Compound  Symmetry  System  Method  Remark  Result
ordered MgTe0.5Se0.5  I-42d  -  r2SCAN and r2SCAN+rVV10  signs depend on the cell's orientation  ionic contribution to the electro-optic coefficient r63 -0.55 pm/V; ionic contribution to the electro-optic coefficient r41 -0.55 pm/V
AgAlSeS  Cc  fluorine dopant on a selenium site, in the growth environment that most promotes this defect  r2SCAN with HSE06 band edges  -  defect formation energy at mid-gap 1.68 eV
cubic zinc selenide (110) with a trigonal barium zincate (01-12) overlayer  -  -  r2SCAN+rVV10  -  interfacial work of separation 1.19 J m-2; shortest nearest-neighbour distance across the interface 1.94 angstrom; interface dipole -0.922 eV
CaLa2FeO6  P-1  -  r2SCAN+U  -  vibrational free energy at 50 K 59 meV/atom; vibrational free energy at 100 K 57 meV/atom; vibrational free energy at 200 K 46 meV/atom; vibrational free energy at 298 K 27 meV/atom; vibrational free energy at 600 K -69 meV/atom; vibrational free energy at 1000 K -251 meV/atom
cubic Rb2KGaF6  -  conduction-band electrons  HSE06 + spin-orbit coupling  -  Seebeck coefficient at 300 K and a carrier concentration of 1e+18 cm⁻³ -404 uV/K; Seebeck coefficient at 300 K and a carrier concentration of 1e+19 cm⁻³ -213 uV/K; Seebeck coefficient at 300 K and a carrier concentration of 1e+20 cm⁻³ -69 uV/K
LaPd4Ag2  I4/mmm  -  r2SCAN  -  absorptive part of the interband relative permittivity at 3 eV 15; absorptive part of the interband relative permittivity at 5 eV 6.6
SrCeNi2P2  P-3m1  -  r2SCAN  -  formation energy from the elements -1.13 eV atom⁻¹
ZnMoO4  C2/c  -  PET-OMat-S (machine-learned potential)  doubtful: the cell is unstable against strain in DFT  polycrystalline shear modulus in the Voigt-Reuss-Hill approximation 23.42 GPa; Young's modulus (Voigt–Reuss–Hill average) 63.47 GPa; Voigt-Reuss-Hill Poisson ratio ν_VRH 0.355; longitudinal wave velocity of the polycrystalline aggregate 4.499 km s⁻¹; vt (polycrystal) 2.133 km s⁻¹; θD^el 311.1 K